First-principles data

Formula; Space group; Theory; Result
ZnGa2Te2S2; P1; r2SCAN and r2SCAN+rVV10; "refractive index for light polarized at θ = 84° from z and φ = −178° from x 2.633; refractive index for light polarized at θ = 56° from z and φ = 87° from x 2.704; refractive index for light polarized at θ = 35° from z and φ = −80° from x 2.824"
Al2 O4 Sn1; Ama2, orthorhombic; r2SCAN; "refractive index for polarisation parallel to the a-axis 1.877; nb 1.805; refractive index for polarisation parallel to the c-axis 1.901"